Mn$_{3}$As [P6$_{3}$22]; HSE12s (remark: not the ground state); net moment per formula unit 12.24 μB